Calculated properties

compound; space group; method; work function [eV]
(1 1 2)-oriented orthorhombic Zr₆ON₂ surface; Pnnm; r²SCAN; 3.37